DFT results

[GGA-PBEsol] Fe2Co3PtNi2 (space group Pmmm, orthorhombic): cell volume V = 89.89 Å³, number of formula units Z = 1, volume per atom = 11.24 Å³
[GGA-PBEsol] SnCdTeSe (space group P4/mmm, tetragonal): volume of the unit cell (Z = 1) = 106.3 Å³
[PET-OMATPES (a learned potential that was trained on r2SCAN), at its own relaxed structure and not DFT's] Heusler Co2FeGe: unit cell volume = 185.4 Å³, number of atoms in the cell = 16, volume per atom = 11.59 Å³
[PET-OMAD-S (machine-learned potential)] silicon dioxide (space group C2/c, monoclinic): volume of the unit cell = 364.4 Å³, number of formula units Z = 8, volume per atom = 15.18 Å³
[GGA-PBEsol] Mg2SiGeN4 (space group Pc): unit cell volume (16 atoms) = 179.5 Å³
[DFT-LDA] InScO3 (space group R3c, rhombohedral): conventional cell volume (hexagonal axes) = 356.6 Å³, number of formula units Z = 6
[MACE-MPA-0 (machine-learned potential)] H2TaNbO6 (space group C2/c, monoclinic): unit cell volume (40 atoms) = 528.3 Å³
[TM] WTa3C4 (space group Amm2, orthorhombic): unit cell volume (16 atoms) = 216.5 Å³
[PET-OMAD-S (machine-learned potential)] AgTaP2 (space group R-3m): unit-cell volume (hexagonal axes, 12 atoms) = 196.7 Å³, volume per atom = 16.39 Å³
[r²SCAN] Sr4CaO5 (space group C2/m, monoclinic): unit cell volume (20 atoms) = 329.6 Å³
[HSE] Ba2SiTe4 (space group P21/m): volume of the conventional unit cell = 532.6 Å³, number of atoms in the cell = 14
[WC] Cd3BN3 (space group P4/mmm, tetragonal): conventional cell volume = 93.30 Å³, number of atoms in the cell = 7, volume per atom = 13.33 Å³
[r²SCAN] ZrRuPo (space group F-43m, cubic): unit-cell volume (Z = 4) = 264.8 Å³, volume per atom = 22.07 Å³
[GGA-PBEsol] CeNi2B2C (space group I4/mmm): cell volume V (Z = 2) = 130.3 Å³
[PET-OMAD-S (machine-learned potential)] chalcopyrite GaAlP2: cell volume = 324.7 Å³, number of formula units Z = 4
[r²SCAN] η-TiNi3: unit cell volume (16 atoms) = 182.1 Å³